CuF8Li6 (#139) was studied in r²SCAN, where its me* in the ab plane equals 5.0 m₀.
BaGe2Mg2Zn2 (#166) was studied in r²SCAN, where its real relative permittivity (n² − k²) at 633 nm equals 6.4 and its ε2 at 633 nm equals 23.
AlCaGa2Zn (#119) was studied in r2SCAN+SOC, where its computed energy band gap equals 0.00 eV.
AgAlAs4Si2 (#82) (temperature: 600, bands: hse06, carriers: electrons, doping: 19) was studied in phonons at Γ and the response to a field (r2SCAN), where its static dielectric constant used in AMSET equals 13.7 and its effective polar optical phonon energy ħω_po equals 41 meV.
Within r²SCAN, La2Sn5 on an In2AsP(001) substrate is found to have an interfacial energy per unit area (γ_int) of -0.16 J/m^2.
Ba2HfAs3 (Cmcm) was studied in r2SCAN+rVV10, where its density of states at the Fermi energy including spin-orbit interaction equals 0.17 per eV per atom.
MgPb2SSeTe (#8) was studied in GGA-PBEsol, where its formation energy equals -0.67 eV per atom.
Within r²SCAN, Ga9Mg3Pd2 (#71) is found to have a plasma energy of 5.01 eV, a vF,rms of 8.61 ×10⁵ m/s, an electrical resistivity times electron MFP of 17.4 ×10⁻¹⁶ Ω m², a minimum plasma frequency of 4.51 eV, a maximum plasma frequency of 5.62 eV and a product of resistivity and electron mean free path along the most favourable axis of 14.4 ×10⁻¹⁶ Ω m².
C14H16CoN6O4S2 (#2) was studied in r2SCAN+rVV10, where its E(VB) − E(VB−1) in the spin channel of the valence-band maximum equals 0.07 eV and its magnitude of the VBM offset between spin channels equals 0.42 eV.
Within r2SCAN+rVV10, Pd2GeO6 (C2/m) is found to have an effective hole mass for density of states calculations of 5.0 m₀, a valence band effective density of states Nv at room temperature of 2.8e+20 cm⁻³ and an energy separation between the two highest valence bands of 0.39 eV.
Within r2SCAN+U, Ni2O4Sr (#11) (at a temperature of 300 K) is found to have a 3rd-order/2nd-order force ratio in percent for thermal displacements with classical statistics of 15, a % of heat-carrying phonon scattering from 4ph processes of 5 and a coherence contribution to lattice thermal conductivity in percent of 9.
NbS2/monolayer MoSe2 was studied in r2SCAN+rVV10 with HSE06 band edges (remark: this method failed a lab check: a barrier's change between two contacts, against spectra), where its n-type SBH equals 1.75 eV and its p-type SBH equals 0.0510 eV.
SrGeS2 (Pm) (at 600 K) was studied in r²SCAN, where its phonon frequency below which 50% of the heat is carried equals 55 cm-1 and its phonon frequency below which 90% of the heat is carried equals 145 cm-1.
BaGeO6Pt (#149) was studied in r²SCAN, where its Ba root mean square displacement (1D RMSD) at 298 K equals 0.097 angstrom, its Pt root mean square displacement (1D RMSD) at 298 K equals 0.068 angstrom, its Ge root mean square displacement (1D RMSD) at 298 K equals 0.076 angstrom and its O root mean square displacement (1D RMSD) at 298 K equals 0.094 angstrom.
the interface between crystalline Au and a-HfO2, with 4.5 O/nm² at the interface was studied in r²SCAN (remark: a learned potential made the glass; this method failed its lab check), where its Φm,eff equals 6.744 eV.
Br6CeLiNa (#163) was studied in HSE, where its computed energy band gap equals 2.55 eV.